formula  symmetry  method  remark  result
NaTiAsCl  R3m, rhombohedral  PET-MAD-S 1.6 (machine-learned potential)  -  unit-cell volume (hexagonal axes) 247.9 Å³; number of formula units Z 3
Sc5SbTe4  I4/m  PET-OMat-S (machine-learned potential)  -  unit-cell volume 513.5 Å³; number of atoms in the cell 20; volume per atom 25.68 Å³
HgGa4P4Te  R3m  PET-OMat-S (machine-learned potential)  -  unit-cell volume (hexagonal axes) 698.3 Å³; number of formula units Z 3
K3NaH4  R-3m, rhombohedral  r2SCAN+rVV10  -  unit-cell volume (hexagonal axes) 477.6 Å³; number of formula units Z 3
gamma-TiAl  P4/mmm  AM05  -  unit-cell volume (Z = 1) 31.68 Å³
Sc5Ga3  P63/mcm, hexagonal  DFT-PBEsol  -  unit-cell volume 325.8 Å³; number of formula units Z 2
SrPd2Ge  R-3m, rhombohedral  DFT-r2SCAN  -  unit-cell volume (hexagonal axes) 702.7 Å³; number of formula units Z 9
MgZn3S2Te2  P3m1, trigonal  PET-OMAD-S+D3(BJ) (machine-learned potential)  -  unit-cell volume 188.4 Å³; number of formula units Z 1
AlB2-type chromium diboride  P6/mmm, hexagonal  DFT-r2SCAN  -  unit-cell volume 23.52 Å³; number of formula units Z 1
RbCuPaTe3  Cmcm, orthorhombic  r2SCAN+rVV10  -  unit-cell volume 799.7 Å³; number of atoms in the cell 24
Li3GaAlInO6  Cm, monoclinic  MACE-MPA-0 (machine-learned potential)  -  unit-cell volume 232.2 Å³; number of atoms in the cell 24
Ta2N  P63/mmc  DFT-r2SCAN  -  unit-cell volume 80.40 Å³; number of formula units Z 2
Y2TeS  R3m, rhombohedral  DFT-r2SCAN  -  unit-cell volume (hexagonal axes) 300.0 Å³; number of formula units Z 3; volume per atom 25.00 Å³
In4AlGaP2Sb4  P1, triclinic  DFT (LDA)  -  unit-cell volume 342.8 Å³; number of atoms in the cell 12
platinum  -  EAM (force field)  -  unit-cell volume 62.84 Å³; number of atoms in the cell 4; volume per atom 15.71 Å³
Co2Hf2NbN5  P1, triclinic  DFT-r2SCAN  -  unit-cell volume (Z = 2) 217.2 Å³
lead tetrafluoride  C2/c, monoclinic  rev-vdW-DF2  doubtful: two programs disagree under rev-vdW-DF2  unit-cell volume 252.4 Å³; number of formula units Z 4; volume per atom 12.62 Å³
cubic aluminum phosphide  -  DFT-PBEsol  -  unit-cell volume 163.8 Å³; number of atoms in the cell 8
Ti3CrMo2N6  P-6  PET-OMat-S (machine-learned potential)  -  unit-cell volume (12 atoms) 123.7 Å³
GaAlAsSb  Pmm2, orthorhombic  DFT-PBEsol  -  unit-cell volume 102.9 Å³; number of atoms in the cell 4
AgCuIn2Bi2  F222  DFT-r2SCAN  -  unit-cell volume (24 atoms) 567.2 Å³
Ag2ZnGeTe4  I-4, tetragonal  HISS+SOC  -  unit-cell volume (16 atoms) 486.7 Å³; volume per atom 30.42 Å³
CaSn4Se5  R-3m  BEEF-vdW  -  unit-cell volume (hexagonal axes) 861.7 Å³; number of formula units Z 3
K2GaBC2  C2/m  DFT-PBEsol  -  unit-cell volume (24 atoms) 345.1 Å³